| compound | space group | method | result |
|---|---|---|---|
| Ge2BiSb3Te8 | Cm | DFT (r2SCAN) | conventional cell volume (Z = 2) 872.3 Å³ |
| Al$_{2}$BNP$_{2}$ | Cm, No. 8 | DFT-PBEsol | conventional cell volume (Z = 2) 166.0 Å³; volume per atom 13.84 Å³ |